First-principles data

[DFT (LDA)] NbZrSe₄ (P2/m): unit cell volume = 129.7 Å³, number of formula units Z = 1
[DFT (r2SCAN)] Ni8In2As (P4/mmm): cell volume V = 140.0 Å³, number of formula units Z = 1
[DFT (PBE)] InScO3 (R-3c): volume of the conventional unit cell (hexagonal axes) = 380.5 Å³, number of formula units Z = 6
[DFT (r2SCAN)] ZnRh₃Zr₂ (P-3m1): cell volume V (12 atoms) = 194.8 Å³, volume per atom = 16.23 Å³